MoIr2Pt6 in No. 162 by DFT (r2SCAN) → unit cell volume (9 atoms) 135.2 Å³
Sc4SbP2S in Cmmm by vdW-DF3-opt2 → unit cell volume (16 atoms) 314.1 Å³
KScH2As2O8 in No. 15 by r²SCAN+rVV10 → cell volume V 754.3 Å³, number of atoms in the cell 56
Ba2CaWO6 in Fm-3m by DFT (PBE) → unit cell volume (Z = 4) 606.8 Å³, volume per atom 15.17 Å³
EuGa2Al2 in No. 139 by DFT (r2SCAN) → unit-cell volume (10 atoms) 199.5 Å³
Na2CdZn3AlGaO8 in P1 by DFT (r2SCAN) → cell volume V 202.6 Å³, number of atoms in the cell 16, volume per atom 12.66 Å³
KNaAgBi in No. 129 by r²SCAN+rVV10 → unit cell volume (Z = 2) 213.7 Å³
InAl4P4N in R3m by PET-MAD-S 1.6+D3(BJ) (machine-learned potential) → volume of the unit cell (hexagonal axes) 572.4 Å³, number of formula units Z 3, volume per atom 19.08 Å³